First-principles data

r2SCAN meta-GGA run on monoclinic Pb2Ga(SeO3)2BrF2 (space group P2_1) finished: nearest-neighbour Se–O distance = 1.68 angstrom, nearest-neighbour Ga–F distance = 1.85 angstrom, nearest-neighbour Pb–O distance = 2.53 angstrom, nearest-neighbour Pb–Br distance = 3.01 angstrom
r2SCAN meta-GGA run on tetragonal MoRh4Pt3 (space group I4/mmm) finished: stiffness matrix element C11 = 420 GPa, stiffness matrix element C12 = 218 GPa, stiffness matrix element C13 = 203 GPa, stiffness matrix element C33 = 411 GPa, stiffness matrix element C44 = 146 GPa, stiffness matrix element C66 = 174 GPa
PET-OMat-S (machine-learned potential) run on hexagonal Ta2NbN3 (space group P-62c) finished: bulk modulus = 303 GPa
r2SCAN+rVV10 with HSE06 band edges run on AlInP2(100) [zincblende (110)] on HfGeTe4(010) finished: valence band offset (AlInP2 relative to HfGeTe4) = -0.51 eV, conduction band offset (AlInP2 relative to HfGeTe4) = 1.03 eV
rVV10 run on triclinic SrInBF6 (space group P1), 2D form, 1L finished: conduction-band effective mass = 0.67 m0
r2SCAN+rVV10 run on triclinic C8H12BiCu2I5N4 (space group P-1) finished: number of 5p electrons per iodine atom in filled states = 5.4, centre of gravity of the occupied I 5p states with respect to the top of the valence band = -2.18 eV
r2SCAN meta-GGA run on hexagonal NbVP (space group P-62m) finished: number of 4d electrons per niobium atom in filled states = 4.4, centre of gravity of the occupied Nb 4d states with respect to the Fermi energy = -3.02 eV, number of 3d electrons per vanadium atom in filled states = 4.1, centre of gravity of the occupied V 3d states with respect to the Fermi energy = -1.86 eV, number of 3p electrons per phosphorus atom in filled states = 3.6, centre of gravity of the occupied P 3p states with respect to the Fermi energy = -5.11 eV
r2SCAN meta-GGA run on trigonal Ti10GeSb6 (space group P-31m) finished: bulk modulus = 123 GPa
r2SCAN meta-GGA run on cubic Cu9S8 (space group Fm-3m) finished: nearest-neighbour Cu–S distance = 2.18 angstrom
GGA-PBEsol run on Al4Zr2C5 (space group R-3m), As substituting for Al (site 2 of 2), 1 in 12 finished: average DOS within approximately ±0.4 eV of the Fermi level = 0.115 states/eV per atom
r2SCAN+rVV10 with HSE06 band edges run on Sb(01-12)/monolayer BiOBr (remark: this method failed a lab check: a barrier's change between two contacts, against spectra) finished: EF − Ev at the interface = 3.39 eV
r2SCAN meta-GGA run on monoclinic gallium niobate (GaNbO4) (space group C2/m), under biaxial strain of +1.5% in the (010) plane finished: softest optical mode frequency at q = 0 (negative if unstable) = 117.7 cm⁻¹
r2SCAN meta-GGA run on monoclinic Zr2CoGa3 (space group Cm) finished: Fermi-level DOS projected onto Zr 4d orbitals (per eV per Zr atom) = 0.70, Fermi-level DOS projected onto Co 3d orbitals (per eV per Co atom) = 0.80, Fermi-level DOS projected onto Ga 4s orbitals (per eV per Ga atom) = 0.015, Fermi-level DOS projected onto Ga 4p orbitals (per eV per Ga atom) = 0.16
r2SCAN meta-GGA run on monoclinic Mg3MnS4 (space group P2/c) finished: largest local spin moment inside an integration sphere = 4.38 Bohr magnetons
r2SCAN meta-GGA run on monoclinic CsBaCuF6 (space group C2/m) finished: Ba quadrupolar coupling constant CQ (absolute value) = 87.2 MHz, highest ν_NQR(Ba) = 44.9 MHz
r2SCAN+rVV10 run on C11H14O3 (space group P1) finished: hole mass 7° off the a-axis = 3.8 m0, effective hole mass at 12 degrees from the direction perpendicular to the a–c plane = 15 m0, mh* (12° from c*) = 26 m0